{"formula": "rutile (TiO₂)", "observed": "electronic permittivity 7.3 (rutile, square of refractive index), refractive index 2.7 (rutile, in air)", "xc": "GGA-PBE", "average ε∞": 7.927, "polarization-averaged long-wavelength refractive index": 2.815}